Computed values

Calculations on the cubic HfO2(111)/single-layer MoTe2 interface with r²SCAN+rVV10 (remark: it rests on a soft mode; an idealized interface; this method failed its lab check) yield an inverse interfacial capacitance density in the static limit of 4.9 m²/F and an excess equivalent oxide thickness Δt_eq with ions relaxed in the field of 1.7 angstrom.